Calculated properties

1. cubic VMnCoGa intermetallic [P-43m]: r2SCAN volume dependence of the magnetic moment, ∂ln m/∂ln V 3.80, bulk modulus 92.6 GPa
2. orthorhombic LiMn(HPO<sub>4</sub>)<sub>2</sub> [P2<sub>1</sub>2<sub>1</sub>2]: HSE06 computed E<sub>g</sub> 2.92 eV
3. NbWMoTe6 [Cm]: HSE06 (remark: doubtful: it includes the strain energy of another functional's geometry) E<sub>f</sub> -0.32 eV/atom
4. CdZn2HgTe4 [I-4]: GLLB-SC harmonic mean of the directional hole effective masses 0.142 mₑ